Simulation summary

| crystal | space group | case | functional | remark | result |
|---|---|---|---|---|---|
| monoclinic KSmP2S6 | #4 | at 600 kelvin | DFT (r2SCAN) | - | median free path ℓ of the phonons that carry heat 14 nm; thermal-conductivity-weighted median phonon group velocity 2.1 km s⁻¹; thermal-conductivity-weighted median phonon lifetime 6.1 ps |
| monoclinic SrRhPdBi2 | #11 | (0 0 1) surface, a half layer of Sr termination above Bi and, on the other side, a half layer of Sr termination above Pd | r2SCAN+rVV10 | - | surface energy averaged over both terminations 1.02 J/m2; average tensile surface stress (τ11 + τ22)/2 -0.2 N/m |
| monolayer WS2 stacked on monolayer HfSSe | - | - | r2SCAN+rVV10 with HSE06 band edges | - | conduction band offset of WS2 with respect to HfSSe 0.972 eV |
| cubic Ru2TiSi | #225 | - | GW (G0W0 from HSE06) | - | calculated lowest direct bandgap 1.05 eV; VBM quasiparticle weight Z 0.79; quasiparticle weight at the conduction band minimum 0.76; calculated smallest direct gap including spin–orbit coupling (SOC) 1.02 eV |
| Rb2PmBiS4 | P2/m | - | r2SCAN+rVV10 | 4f levels left out | hull distance 0.0 meV per atom; calculated density 4.76 g/cm³; heat of formation with spin-orbit effects included -1.503 eV/atom |
| NiPdGe | P4/nmm | - | DFT (r2SCAN) | - | reflectivity at 450 nm 49 %; reflectivity at 550 nm 52 %; reflectivity at 633 nm 54 %; reflectivity at 650 nm 55 % |
| hexagonal La3Si5 | #190 | - | DFT (r2SCAN) | - | worst-axis ρ0λ 145 ×10⁻¹⁶ Ω m² |
| tetragonal RbAcF4 | #123 | - | DFT (r2SCAN) | - | electric field gradient Vzz at Rb -5.43 ×10²¹ V/m²; rubidium electric field gradient (EFG) asymmetry parameter 0.00; absolute value of eQV_zz/h at the rubidium nucleus 17.5 MHz; highest nuclear quadrupole resonance frequency of rubidium 8.77 MHz; electric field gradient Vzz at Ac 15.8 ×10²¹ V/m²; actinium electric field gradient (EFG) asymmetry parameter 0.00 |
| orthorhombic NbV2Ir | #40 | - | DFT (r2SCAN) | - | electric field gradient Vzz at Nb 10.8 ×10²¹ V/m²; niobium electric field gradient (EFG) asymmetry parameter 0.09; absolute value of eQV_zz/h at the niobium nucleus 83.7 MHz; highest nuclear quadrupole resonance frequency of niobium 13.9 MHz |
| tetragonal Ba5Sb2O2 | #123 | - | r2SCAN+rVV10 | - | hull distance 42 meV per atom; atomisation energy per atom 4.49 eV/atom; calculated density 5.36 g/cm³; heat of formation with spin-orbit effects included -1.999 eV/atom |
| TiW3CN3 | Pmm2 | - | DFT (LDA) | - | ΔEf -0.96 eV/atom |
| orthorhombic Zr6BCl14 | #64 | - | DFT (r2SCAN) | - | electric field gradient Vzz at B -0.186 ×10²¹ V/m²; boron electric field gradient (EFG) asymmetry parameter 0.06; absolute value of eQV_zz/h at the boron nucleus 0.183 MHz; highest nuclear quadrupole resonance frequency of boron 0.091 MHz |